Calculated properties

crystal, symmetry, theory, remark, result
TiCoGe₂, P4/mmm, SCAN, another spin order may be lower, total spin moment 0.68 μB/formula unit
Cs₂RbAlCl₆, Fm3̄m, DFT (r2SCAN), -, total spin moment per formula unit 0.00 μB